DFT results

formula & symmetry & theory & remark & result \\
\hline
cubic MgNi$_3$C & Pm$\bar{3}$m, no. 221 & vdW-DF-cx & - & unit cell volume (Z = 1) 54.25 Å³ \\
Ni2AuSn & F-43m & WC & - & unit cell volume (16 atoms) 234.9 Å³; volume per atom 14.68 Å³ \\
RaSrHf2O6 & Cmcm & r2SCAN meta-GGA & - & unit cell volume (Z = 4) 577.6 Å³; volume per atom 14.44 Å³ \\
monoclinic TaCl$_5$ (tantalum pentachloride) & C2/m, no. 12 & DFT (PBE) & it relaxed far from the starting structure & unit cell volume 2596 Å³; number of atoms in the cell 72 \\
tetragonal Sr$_2$LuO$_3$F & P4/nmm, no. 129 & HSE06 hybrid DFT & - & unit cell volume (Z = 2) 232.8 Å³ \\
monoclinic PdCrO$_4$ & C2/c, no. 15 & r2SCAN meta-GGA & - & unit cell volume 352.3 Å³; number of formula units Z 4 \\
trigonal LuSc$_3$Os$_8$ & P3m1, no. 156 & DFT (PBE) & - & unit cell volume 201.8 Å³; number of formula units Z 1; volume per atom 16.82 Å³ \\
RbLuAlF7 & Cmcm & r2SCAN meta-GGA & - & unit cell volume (Z = 4) 550.8 Å³ \\